Computed values

- Ni4Fe4CoPd5 (space group Pm, no. 6): DFT (PBEsol) (remark: another spin order may be lower) net moment per formula unit 16.95 μB
- SiNF (space group R-3m, no. 166): r2SCAN+D4 net moment per formula unit 0.00 μB